DFT results

When L12 MnNi3 [Pm-3m] is calculated with r2SCAN+rVV10, the unit cell volume (Z = 1) is 44.35 Å³.
We ran HSEsol on Zn5Te4S [Imm2] and found that its unit cell volume is 521.4 Å³ and its number of formula units Z is 2.
We ran PET-OMat-S (machine-learned potential) on AuCo<sub>2</sub>Hf [P4/mmm] and found that its unit cell volume is 57.60 Å³ and its number of formula units Z is 1.
When Sc<sub>6</sub>SbO<sub>12</sub> [R-3] is calculated with DFT (r2SCAN), the unit cell volume (hexagonal axes, 57 atoms) is 650.4 Å³.
When Rh<sub>2</sub>FeMn [Fm-3m] is calculated with DFT (r2SCAN), the unit cell volume (Z = 4) is 220.2 Å³.
When V7AlN2 [Fm-3m] is calculated with PET-MAD-S 1.6 (machine-learned potential), the unit cell volume (Z = 4) is 481.0 Å³.
When Sn<sub>2</sub>Ti<sub>4</sub>C<sub>3</sub> [R-3m] is calculated with DFT (r2SCAN), the unit cell volume (hexagonal axes, 27 atoms) is 376.1 Å³.
We ran r2SCAN+rVV10 on Bi2HgSe4 [C2/m] and found that its unit cell volume (Z = 4) is 794.9 Å³.
When Al<sub>6</sub>Co<sub>2</sub>Pt<sub>2</sub>RhRu [I4mm] is calculated with SevenNet-0 (machine-learned potential), the unit cell volume is 318.8 Å³, the number of formula units Z is 2 and the volume per atom is 13.28 Å³.
We ran DFT (r2SCAN) on MnAsO<sub>4</sub> [Cmcm] and found that its unit cell volume (24 atoms) is 278.2 Å³ and its volume per atom is 11.59 Å³.
When Ru2WO7 [P21] is calculated with r2SCAN+rVV10, the unit cell volume is 879.2 Å³, the number of atoms in the cell is 80 and the volume per atom is 10.99 Å³.
We ran HSE06+D3(BJ) on InSc<sub>3</sub>O<sub>4</sub>Cl<sub>2</sub>Br<sub>2</sub> [Fmm2] and found that its unit cell volume is 916.1 Å³ and its number of formula units Z is 4.
When UMn4P2 [P42/mnm] is calculated with PET-OMat-S (machine-learned potential), the unit cell volume (Z = 2) is 181.2 Å³ and the volume per atom is 12.95 Å³.
When MgSnN2 [R3m] is calculated with revPBE+D3(BJ), the unit cell volume (hexagonal axes) is 167.9 Å³, the number of formula units Z is 3 and the volume per atom is 13.99 Å³.
We ran DFT (r2SCAN) on GaNbO4 [Cmmm] and found that its unit cell volume is 130.6 Å³ and its number of atoms in the cell is 12.
When Ti2C [P-3m1] is calculated with hybrid DFT (HSE06), the unit cell volume (Z = 1) is 39.29 Å³ and the volume per atom is 13.10 Å³.
We ran DFT (PBE) on AlGa<sub>2</sub>As<sub>3</sub> [I-4m2] and found that its unit cell volume (12 atoms) is 284.2 Å³.
When MnPt<sub>2</sub>Fe [Pmmm] is calculated with DFT (PBEsol), the unit cell volume is 54.36 Å³, the number of formula units Z is 1 and the volume per atom is 13.59 Å³.
When NiCo<sub>3</sub>Mn<sub>2</sub>O<sub>6</sub> [C2/m] is calculated with PBE+U, the unit cell volume is 286.1 Å³ and the number of atoms in the cell is 24.
We ran DFT (r2SCAN) on In [R-3m] and found that its unit cell volume (hexagonal axes) is 80.81 Å³ and its number of atoms in the cell is 3.
We ran PET-OMat-S (machine-learned potential) on FeNi [R-3m] and found that its unit cell volume (hexagonal axes, 6 atoms) is 67.29 Å³.
We ran DFT (PBEsol) on Li7VO6 [R3] and found that its unit cell volume (hexagonal axes) is 358.3 Å³ and its number of atoms in the cell is 42.
When AlB2-type MnB2 [P6/mmm] is calculated with r2SCAN+rVV10, the unit cell volume (Z = 1) is 23.46 Å³.
We ran hybrid DFT (HSE06) on Li2YAlO4 [I-42m] and found that its unit cell volume is 163.4 Å³, its number of formula units Z is 2 and its volume per atom is 10.21 Å³.